Computed values

Q: What does rMS-RPBEl give for CaCuP in P6₃/mmc?
A: The conventional cell volume (Z = 2) is 113.8 Å³ and the volume per atom is 18.97 Å³.

Q: What does DFT-r2SCAN give for MoVCu2Ge4 in P4mm?
A: The conventional cell volume (Z = 1) is 113.8 Å³ and the volume per atom is 14.23 Å³.

Task: estimate the DFT-r2SCAN result for AlMnTh in P4/nmm.
Answer: conventional cell volume 135.3 Å³ and number of formula units Z 2

Q: What does PET-OMat-S (machine-learned potential) give for FeTa₂V₂W in P4mm?
A: The conventional cell volume is 90.11 Å³ and the number of atoms in the cell is 6.

Task: estimate the PET-OMat-S+D3(BJ) (machine-learned potential) result for Ga₅InP₆ in P3m1.
Answer: conventional cell volume (12 atoms) 252.9 Å³ and volume per atom 21.07 Å³

Task: estimate the PET-MAD-S 1.6+D3(BJ) (machine-learned potential) result for wurtzite CdSe in P63mc.
Answer: conventional cell volume 113.4 Å³ and number of atoms in the cell 4

Task: estimate the SevenNet-l3i5 (machine-learned potential) result for CaZn₅ in P6/mmm.
Answer: conventional cell volume 108.0 Å³, number of formula units Z 1 and volume per atom 18.01 Å³

Q: What does PET-OMAD-S (machine-learned potential) give for Ba₂CuSi in R3m?
A: The conventional cell volume (hexagonal axes) is 428.2 Å³ and the number of formula units Z is 3.

Task: estimate the DFT-r2SCAN result for PtSr₂Zn₃ in Fmmm.
Answer: conventional cell volume (48 atoms) 1159 Å³

Task: estimate the DFT-PBE result for K2BaSn4 in I4/mcm.
Answer: conventional cell volume (28 atoms) 1129 Å³

Task: estimate the DFT (LDA) result for PbSeSnTe in Pmn2₁.
Answer: conventional cell volume 230.9 Å³, number of atoms in the cell 8 and volume per atom 28.87 Å³

Task: estimate the PET-OMat-S (machine-learned potential) result for BiO₆Sr₂Ta in Fm3̄m.
Answer: conventional cell volume 631.0 Å³, number of atoms in the cell 40 and volume per atom 15.77 Å³

Task: estimate the MACE-MPA-0 (machine-learned potential) result for PbSn₃Te₄ in Cmmm.
Answer: conventional cell volume 535.2 Å³, number of atoms in the cell 16 and volume per atom 33.45 Å³

Q: What does r2SCANh give for Mg8Hg3SnS12 in P1?
A: The conventional cell volume is 574.8 Å³ and the number of formula units Z is 1.

Q: What does DFT-r2SCAN give for CuLuS₂ in P3m1?
A: The conventional cell volume is 77.52 Å³ and the number of atoms in the cell is 4.

Task: estimate the r2SCAN+rVV10 result for KCdAsCl6 in P312.
Answer: conventional cell volume 254.0 Å³, number of atoms in the cell 9 and volume per atom 28.22 Å³

Task: estimate the r2SCAN+rVV10 result for Hf2ZrO5S in P21/c.
Answer: conventional cell volume (Z = 4) 439.9 Å³

Task: estimate the r2SCAN+rVV10 result for FeO₆PbSr₂ in P2₁/c.
Answer: conventional cell volume (Z = 2) 260.2 Å³ and volume per atom 13.01 Å³

Task: estimate the DFT-r2SCAN result for GePtRuSi in P2₁.
Answer: conventional cell volume 112.6 Å³ and number of atoms in the cell 8

Task: estimate the r2SCAN+rVV10 result for Ba₂FeS₄ in P2₁/m.
Answer: conventional cell volume (Z = 4) 712.6 Å³

Task: estimate the DFT-r2SCAN result for CsGe₄Pt₄ in I4/m.
Answer: conventional cell volume 370.8 Å³ and number of atoms in the cell 18

Q: What does DFT-PBE give for HfSi₄Ta₂Ti in Pmm2?
A: The conventional cell volume (8 atoms) is 130.3 Å³.

Q: What does PBEsol+D3(BJ) give for CuGa5O8 in F-43m?
A: The conventional cell volume (56 atoms) is 572.9 Å³ and the volume per atom is 10.23 Å³.

Task: estimate the DFT-PBEsol result for CuInSe2 in I-42m.
Answer: conventional cell volume (16 atoms) 407.8 Å³

Q: What does DFT-r2SCAN give for Ca2La2PdPt2 in C2/m?
A: The conventional cell volume is 400.5 Å³ and the number of formula units Z is 2.

Task: estimate the DFT-PBEsol result for YCo2Al2 in I4/mmm.
Answer: conventional cell volume 155.8 Å³ and number of formula units Z 2

Q: What does MACE-MPA-0 (machine-learned potential) give for HfTi5Sn4 in P4/m?
A: The conventional cell volume is 196.2 Å³ and the number of atoms in the cell is 10.

Q: What does DFT-PBE give for AgAu₂InSn in P6̄m2?
A: The conventional cell volume is 233.3 Å³ and the number of formula units Z is 2.

Task: estimate the DFT-PBEsol result for AlCoPt in P6₃/mmc.
Answer: conventional cell volume 76.93 Å³ and number of atoms in the cell 6

Task: estimate the r2SCAN+rVV10 result for P₂Si in R3̄m.
Answer: conventional cell volume (hexagonal axes, Z = 3) 153.0 Å³

Task: estimate the CHGNet 0.3.0 (machine-learned potential) result for half-Heusler PdSbSc.
Answer: conventional cell volume (12 atoms) 262.0 Å³

Task: estimate the DFT-r2SCAN result for GeNi₂PY in I4mm.
Answer: conventional cell volume (10 atoms) 148.8 Å³